Computed values

When NbHfCN (space group I$\bar{4}$m2) is calculated with r2SCAN+SOC, the cell volume (16 atoms) is 184.6 Å³ and the volume per atom is 11.54 Å³.
We ran PBE on HfCo$_{3}$B$_{2}$ (space group P6/mmm) and found that its volume of the conventional unit cell is 61.28 Å³ and its number of atoms in the cell is 6.
We ran r2SCAN+rVV10 on Cs$_{2}$LiAmAt$_{6}$ (space group Fm$\bar{3}$m) and found that its cell volume (Z = 4) is 1850 Å³.
We ran r2SCAN on AgCr2Te3I (space group R-3m) and found that its cell volume (hexagonal axes, 42 atoms) is 1184 Å³ and its volume per atom is 28.19 Å³.
We ran PET-OMat-S+D3(BJ) (machine-learned potential) on Na$_{2}$Sb$_{2}$TeSe$_{3}$ (space group P1) and found that its unit-cell volume is 217.2 Å³ and its number of formula units Z is 1.
We ran PBEsol on In$_{2}$B$_{3}$Sb$_{5}$ (space group R3m) and found that its cell volume (hexagonal axes) is 693.6 Å³ and its number of atoms in the cell is 30.
When Na$_{2}$PdC$_{2}$ (space group P$\bar{3}$m1) is calculated with rSCAN, the cell volume (Z = 1) is 89.06 Å³.
We ran rigid-ion Morse (force field) on ordered Ge$_{0.25}$Si$_{0.75}$O$_{2}$ (space group C2/m) and found that its unit cell volume (24 atoms) is 206.7 Å³.
We ran r2SCAN on Ba$_{2}$Fe$_{3}$PdGe$_{4}$ (space group P4$_{2}$/mcm) and found that its volume of the conventional unit cell (20 atoms) is 433.4 Å³.
We ran PET-MAD-S 1.6 (machine-learned potential) on NiAl$_{2}$ (space group I4/mmm) and found that its conventional cell volume (12 atoms) is 179.7 Å³ and its volume per atom is 14.98 Å³.
When rock salt CoH is calculated with PBEsol, the unit-cell volume is 48.57 Å³ and the number of atoms in the cell is 8.
We ran r2SCAN+rVV10 on PtGeS (space group Pca21) and found that its unit cell volume is 203.3 Å³ and its number of atoms in the cell is 12.
When YCu3Ge2 (space group P4/nmm) is calculated with r2SCAN, the volume of the conventional unit cell is 1140 Å³ and the number of atoms in the cell is 72.
When TmPt$_{5}$ (space group F$\bar{4}$3m) is calculated with r2SCAN, the unit cell volume is 411.1 Å³ and the number of atoms in the cell is 24.
When La7Tl (space group Fm-3m) is calculated with SevenNet-0 (machine-learned potential), the unit cell volume (32 atoms) is 1116 Å³ and the volume per atom is 34.86 Å³.
We ran r2SCAN+rVV10 on CuTiS$_{2}$ (space group C2/m) and found that its unit-cell volume (Z = 4) is 259.0 Å³.
When InGaTeS (space group Ima2) is calculated with B3PW91, the conventional cell volume is 449.7 Å³ and the number of formula units Z is 4.
When MgSc3C (space group Pm-3m) is calculated with LDA, the conventional cell volume (Z = 1) is 92.16 Å³ and the volume per atom is 18.43 Å³.
When defect chalcopyrite ZnIn$_{2}$Te$_{4}$ is calculated with r2SCANh, the unit cell volume is 478.8 Å³ and the number of formula units Z is 2.
We ran r2SCAN on Ni3Al (space group I4/mmm) and found that its conventional cell volume is 87.98 Å³ and its number of formula units Z is 2.
When LaLu5Ru4Ni2 (space group I4/mmm) is calculated with r2SCAN, the volume of the conventional unit cell (Z = 2) is 446.7 Å³.
When antifluorite Na$_{2}$Se is calculated with PBE, the cell volume (12 atoms) is 322.3 Å³.
When hexagonal NiSb is calculated with LDA, the unit cell volume is 65.08 Å³ and the number of formula units Z is 2.
We ran r2SCAN+D3(BJ)-ATM on TiMo$_{5}$Si$_{4}$ (space group P4/mmm) and found that its cell volume (Z = 1) is 142.2 Å³ and its volume per atom is 14.22 Å³.